Simulation summary

| Compound | Space group | Case | Theory | Result |
|---|---|---|---|---|
| Cu2NiSiS4 | Fmm2 | - | DFT-r2SCAN | bulk resistivity times mean free path along the axis where the product is largest 212 ×10⁻¹⁶ Ω m² |
| CaPd2Au10 | Fmmm | - | DFT-r2SCAN | real relative permittivity (n² − k²) at 633 nm -6.9; ε_2 at 633 nm 15 |
| Na3FeIn2O6 | C2/m | - | r²SCAN+U shifted to the HSE06 gap | long-wavelength refractive index 1.90; ε_inf 3.62; refractive index at 589 nm 1.95; Δn (long-wavelength limit) 0.111; 589 nm birefringence 0.127; Abbe number V_d 23 |
| Pd9InSn2 | P-3m1 | - | PET-OMat-S (machine-learned potential) | polycrystalline transverse sound velocity 2.125 km/s; θ_D^el 279.4 K |
| SrGaOsO6 | P312 | - | DFT-r2SCAN | average Bader charge of Sr 1.72 e; average Bader charge of Ga 2.01 e; average Bader charge of Os 2.77 e; average Bader charge of O -1.08 e |
| TiRhPdGa | F-43m | on the lattice of MnRhPdGa | PBEsol+SOC | calculated band gap E_g 0.00 eV |
| C13H18N2O7 | P1 | - | r²SCAN+rVV10 | elastic stiffness constant C11 27.5 GPa; elastic stiffness constant C12 7.2 GPa; elastic stiffness constant C13 16.3 GPa; elastic stiffness constant C22 35.8 GPa; elastic stiffness constant C23 11.1 GPa; elastic stiffness constant C33 21.9 GPa |
| La2TiO5 (001) | Pnma | terminated by O over La | DFT-r2SCAN | height of occupied surface states above the valence-band maximum (VBM) 0.23 eV; surface LUMO depth below the bulk conduction band minimum 0.49 eV; isotropic part of the surface stress tensor (positive for tension) 2.1 N/m |
| C5H7ClN2NiO4 | Pna2_1 | - | r²SCAN+rVV10 | elastic stiffness constant C11 59.0 GPa; elastic stiffness constant C12 12.3 GPa; elastic stiffness constant C13 14.9 GPa; elastic stiffness constant C22 91.5 GPa; elastic stiffness constant C23 34.0 GPa; elastic stiffness constant C33 24.7 GPa |
| GdNiC2 | Amm2 | - | DFT-r2SCAN | V_zz at the Gd nucleus 4.14 ×10²¹ V/m²; asymmetry parameter of the electric field gradient at Gd 0.68; magnitude of e²qQ/h at the Gd site 127 MHz; highest NQR transition frequency for Gd 68.4 MHz; V_zz at the Ni nucleus 1.23 ×10²¹ V/m²; asymmetry parameter of the electric field gradient at Ni 0.59 |
| Y8IrGa2 | C2/m | - | DFT-r2SCAN | Y 4d partial density of states at the Fermi level per eV per Y atom 0.70; Ir 5d partial density of states at the Fermi level per eV per Ir atom 0.19; Ga 4s partial density of states at the Fermi level per eV per Ga atom 0.010; Ga 4p partial density of states at the Fermi level per eV per Ga atom 0.27 |
| MgNiO3 | R-3 | at 600 K | r²SCAN+U | lattice thermal conductivity κ_L of an individual 100 nm crystallite along the a axis 8.9 W m⁻¹ K⁻¹; lattice thermal conductivity along the b axis within a single 100 nm grain 8.9 W m⁻¹ K⁻¹; intragranular κ_lat along the c axis (grain size 100 nm) 6.0 W m⁻¹ K⁻¹ |